Bi2Te2S/GeH bilayer | HSE06 with r2SCAN's spin-orbit shift | calculated lower sheet's gap 1.95 eV
PtTeSe/MoSSe bilayer | HSE06 with r2SCAN's spin-orbit shift | calculated lower sheet's gap 1.938 eV | calculated upper sheet's gap 1.131 eV